Simulation summary

With r2SCAN, we obtain for the (100) surface of ZrVSi [P4/nmm] (ending in ZrVSi over ZrVSi) a mean of the two principal surface stresses (tension positive) of 1.8 N/m.
Calculations on a (103)-oriented V<sub>2</sub>Ru surface [I4/mmm] (terminated by V<sub>2</sub>Ru over V<sub>2</sub>Ru) with r2SCAN yield a mean of the two principal surface stresses (tension positive) of 3.1 N/m.